Calculated properties

orthorhombic Cr1 Ge2 (Pnma, no. 62) by r2SCAN meta-GGA => EFG V$_{zz}$ (Cr) -1.92 ×10²¹ V/m², (V$_{xx}$ − V$_{yy}$)/V$_{zz}$ at the Cr site 0.84, Cr quadrupolar coupling magnitude 6.96 MHz, highest zero-field quadrupole resonance frequency of the Cr nuclei 3.87 MHz